Computed values

Within DFT-r2SCAN, SrCaMgAg (space group #216) is found to have an energy above the convex hull of 118 meV per atom, a cohesive energy of 2.20 eV atom⁻¹, a DOS(EF) of 0.88 per eV per atom, a band-structure Sommerfeld coefficient γ_band of 8.24 mJ/(mol K²) and a calculated density of 3.54 g/cc.
Y2Co3AlGe4 (space group P-4m2) was studied in DFT-r2SCAN, where its energy above the convex hull equals 96 meV per atom, its cohesive energy equals 4.66 eV atom⁻¹, its DOS(EF) equals 0.46 per eV per atom, its band-structure Sommerfeld coefficient γ_band equals 10.9 mJ/(mol K²) and its calculated density equals 6.84 g/cc.
Within DFT-r2SCAN, Ti4Nb2Mn (space group C2/m) is found to have an energy above the convex hull of 68 meV per atom, a cohesive energy of 4.94 eV atom⁻¹, a DOS(EF) of 1.11 per eV per atom, a band-structure Sommerfeld coefficient γ_band of 18.27 mJ/(mol K²) and a calculated density of 6.27 g/cc.
Within DFT-r2SCAN, Ba₂Sr₃Ca₂ (space group #12) is found to have an energy above the convex hull of 14 meV per atom, a cohesive energy of 1.95 eV atom⁻¹, a DOS(EF) of 0.50 per eV per atom, a band-structure Sommerfeld coefficient γ_band of 8.26 mJ/(mol K²) and a calculated density of 2.66 g/cc.
WPd6Ga (space group P4/mmm) was studied in DFT-r2SCAN, where its energy above the convex hull equals 69 meV per atom, its cohesive energy equals 4.66 eV atom⁻¹, its DOS(EF) equals 0.51 per eV per atom, its band-structure Sommerfeld coefficient γ_band equals 9.68 mJ/(mol K²), its calculated density equals 12.54 g/cc and its formation energy with SOC equals -0.231 eV atom⁻¹.
Within DFT-r2SCAN, Hf₅Fe₃ (space group #123) is found to have an energy above the convex hull of 93 meV per atom, a cohesive energy of 5.78 eV atom⁻¹, a DOS(EF) of 0.64 per eV per atom, a band-structure Sommerfeld coefficient γ_band of 12.08 mJ/(mol K²), a calculated density of 12.61 g/cc and a formation energy with SOC of -0.062 eV atom⁻¹.
BaAu₃As (space group #107) was studied in DFT-r2SCAN, where its energy above the convex hull equals 62 meV per atom, its cohesive energy equals 3.62 eV atom⁻¹, its DOS(EF) equals 0.32 per eV per atom, its band-structure Sommerfeld coefficient γ_band equals 3.80 mJ/(mol K²), its calculated density equals 11.3 g/cc and its formation energy with SOC equals -0.585 eV atom⁻¹.
Ba₂Pd₃PtIn₄ (space group #115) was studied in DFT-r2SCAN, where its energy above the convex hull equals 31 meV per atom, its cohesive energy equals 3.87 eV atom⁻¹, its DOS(EF) equals 0.53 per eV per atom, its band-structure Sommerfeld coefficient γ_band equals 12.5 mJ/(mol K²), its calculated density equals 8.38 g/cc and its formation energy with SOC equals -0.694 eV atom⁻¹.
Within r2SCAN+rVV10, Rb2Cu2MnTe4 (space group C2/m) is found to have an energy above the convex hull of 46 meV per atom, a cohesive energy of 3.22 eV atom⁻¹, a DOS(EF) of 0.32 per eV per atom, a band-structure Sommerfeld coefficient γ_band of 6.75 mJ/(mol K²), a calculated density of 5.37 g/cc and a formation energy with SOC of -0.620 eV atom⁻¹.
La₂Ga₆Al (space group #164) was studied in DFT-r2SCAN, where its energy above the convex hull equals 34 meV per atom, its cohesive energy equals 3.74 eV atom⁻¹, its DOS(EF) equals 0.27 per eV per atom, its band-structure Sommerfeld coefficient γ_band equals 5.67 mJ/(mol K²) and its calculated density equals 6.50 g/cc.
Within DFT-r2SCAN, La₂NiAuZn (space group #11) is found to have an energy above the convex hull of 25 meV per atom, a cohesive energy of 4.03 eV atom⁻¹, a DOS(EF) of 0.87 per eV per atom, a band-structure Sommerfeld coefficient γ_band of 10.25 mJ/(mol K²), a calculated density of 8.65 g/cc and a formation energy with SOC of -0.564 eV atom⁻¹.
Within DFT-r2SCAN, Sc₂PdPt (space group #123) is found to have an energy above the convex hull of 9 meV per atom, a cohesive energy of 5.58 eV atom⁻¹, a DOS(EF) of 0.57 per eV per atom, a band-structure Sommerfeld coefficient γ_band of 5.40 mJ/(mol K²), a calculated density of 9.15 g/cc and a formation energy with SOC of -1.113 eV atom⁻¹.
TaMo₃ (space group #74) was studied in DFT-r2SCAN, where its energy above the convex hull equals 1 meV per atom, its cohesive energy equals 6.35 eV atom⁻¹, its DOS(EF) equals 0.40 per eV per atom, its band-structure Sommerfeld coefficient γ_band equals 3.76 mJ/(mol K²), its calculated density equals 12.05 g/cc and its formation energy with SOC equals -0.142 eV atom⁻¹.
TiNb₁₂Al₃ (space group #47) was studied in DFT-r2SCAN, where its energy above the convex hull equals 16 meV per atom, its cohesive energy equals 5.98 eV atom⁻¹, its DOS(EF) equals 1.17 per eV per atom, its band-structure Sommerfeld coefficient γ_band equals 44.0 mJ/(mol K²) and its calculated density equals 7.36 g/cc.
Mn₂Pd₅Au (space group #55) was studied in DFT-r2SCAN, where its energy above the convex hull equals 5 meV per atom, its cohesive energy equals 4.18 eV atom⁻¹, its DOS(EF) equals 0.62 per eV per atom, its band-structure Sommerfeld coefficient γ_band equals 11.68 mJ/(mol K²), its calculated density equals 11.48 g/cc and its formation energy with SOC equals -0.384 eV atom⁻¹.
In₂TaF₈ (space group #2) was studied in r2SCAN+rVV10, where its energy above the convex hull equals 72 meV per atom, its cohesive energy equals 4.79 eV atom⁻¹, its DOS(EF) equals 0.15 per eV per atom, its band-structure Sommerfeld coefficient γ_band equals 4.0 mJ/(mol K²), its calculated density equals 5.41 g/cc and its formation energy with SOC equals -2.899 eV atom⁻¹.
Mo3Cr5 (space group Cmmm) was studied in DFT-r2SCAN, where its energy above the convex hull equals 152 meV per atom, its cohesive energy equals 4.14 eV atom⁻¹, its DOS(EF) equals 0.29 per eV per atom, its band-structure Sommerfeld coefficient γ_band equals 5.44 mJ/(mol K²) and its calculated density equals 8.36 g/cc.
Ir₂PtZn₄ (space group #65) was studied in DFT-r2SCAN, where its energy above the convex hull equals 44 meV per atom, its cohesive energy equals 4.02 eV atom⁻¹, its DOS(EF) equals 0.37 per eV per atom, its band-structure Sommerfeld coefficient γ_band equals 6.16 mJ/(mol K²), its calculated density equals 13.3 g/cc and its formation energy with SOC equals -0.314 eV atom⁻¹.
Within r2SCAN+rVV10, Ba₂EuTe₃ (space group #164) is found to have an energy above the convex hull of 15 meV per atom, a cohesive energy of 4.45 eV atom⁻¹, a DOS(EF) of 0.13 per eV per atom, a band-structure Sommerfeld coefficient γ_band of 1.86 mJ/(mol K²), a calculated density of 5.57 g/cc and a formation energy with SOC of -2.045 eV atom⁻¹.
U₃Fe₄Ge₄ (space group #71) was studied in DFT-r2SCAN, where its energy above the convex hull equals 8 meV per atom, its cohesive energy equals 4.88 eV atom⁻¹, its DOS(EF) equals 0.88 per eV per atom, its band-structure Sommerfeld coefficient γ_band equals 22.8 mJ/(mol K²), its calculated density equals 10.49 g/cc and its formation energy with SOC equals -0.299 eV atom⁻¹.
Within DFT-r2SCAN, Ti₆RuZn₅ (space group #65) is found to have an energy above the convex hull of 42 meV per atom, a cohesive energy of 3.80 eV atom⁻¹, a DOS(EF) of 0.21 per eV per atom, a band-structure Sommerfeld coefficient γ_band of 6.0 mJ/(mol K²) and a calculated density of 6.57 g/cc.
Within DFT-r2SCAN, Mg₂Rh₅PtB₂ (space group #127) is found to have an energy above the convex hull of 23 meV per atom, a cohesive energy of 5.35 eV atom⁻¹, a DOS(EF) of 0.74 per eV per atom, a band-structure Sommerfeld coefficient γ_band of 17.5 mJ/(mol K²), a calculated density of 9.81 g/cc and a formation energy with SOC of -0.486 eV atom⁻¹.
Within DFT-r2SCAN, ZnGaAl5 (space group P4/mmm) is found to have an energy above the convex hull of 100 meV per atom, a cohesive energy of 3.08 eV atom⁻¹, a DOS(EF) of 0.37 per eV per atom, a band-structure Sommerfeld coefficient γ_band of 6.09 mJ/(mol K²) and a calculated density of 3.76 g/cc.
Within r2SCAN+rVV10, HgIn₃F₃ (space group #11) is found to have an energy above the convex hull of 87 meV per atom, a cohesive energy of 3.16 eV atom⁻¹, a DOS(EF) of 0.27 per eV per atom, a band-structure Sommerfeld coefficient γ_band of 4.55 mJ/(mol K²), a calculated density of 6.87 g/cc and a formation energy with SOC of -1.544 eV atom⁻¹.